| crystal | space group | case | method | remark | result |
|---|---|---|---|---|---|
| Ca2CePuN4 | P2/m | - | DFT (r2SCAN) | - | electron density of states mass 5.1 m_e; effective density of conduction states at 300 K 2.9e+20 per cm³; distance to the next conduction band of its spin 0.00 eV; distance to the conduction bottom of the other spin 0.26 eV; hole mass 1.0 m_e; hole density of states mass 0.70 m_e |
| amorphous Si75Al15Zr10 oxide | - | - | DFT (r2SCAN) | a learned potential made the glass | static dielectric constant 5.267 |
| platinum diarsenide | Pa-3, no. 205 | p-type transport | HSE06 + SOC | - | Seebeck coefficient at 900 K (doping 1e+18 per cm³) 170 μV/K; Seebeck coefficient at 900 K (doping 1e+19 per cm³) 448 μV/K; Seebeck coefficient at 900 K (doping 1e+20 per cm³) 284 μV/K; Seebeck coefficient at 900 K (doping 1e+21 per cm³) 121 μV/K |
| tetragonal ZnGeP2(110)/monoclinic Cu2SiS3(010) interface | - | - | r2SCAN+rVV10 | - | work of separation 1.72 J/m²; shortest distance across 2.22 Å; interface dipole -0.414 eV |
| La3Al2 | Immm | on the lattice of La3In2 | rev-vdW-DF2 | - | density of states within about 0.2 eV of the Fermi level 0.987 states/eV per atom |
| Ta2Cu3Tl3S8 | C2, no. 5 | interstitial hydrogen | r2SCAN+rVV10 with HSE06 band edges | - | transition level above valence band (+1/-1) 1.52 eV; transition level below conduction band (+1/-1) 1.10 eV |
| InNi5La | P63/mmc, no. 194 | - | DFT (r2SCAN) | - | states at the Fermi level per eV per atom of its element (La 5d) 0.37; states at the Fermi level per eV per atom of its element (La 4f) 0.070; states at the Fermi level per eV per atom of its element (Ni 3d) 0.84; states at the Fermi level per eV per atom of its element (In 5s) 0.078; states at the Fermi level per eV per atom of its element (In 5p) 0.32 |
| Cu5NiCo6 | Pm, no. 6 | iron replacing cobalt (site 3 of 6), 1 of 12 replaced | DFT (LDA) | - | density of states within about 0.4 eV of the Fermi level 1.082 states/eV per atom; spin polarisation near the Fermi level -62.34 %; net spin moment of the cell 21 μB; largest spin moment on one atom 2.591 μB |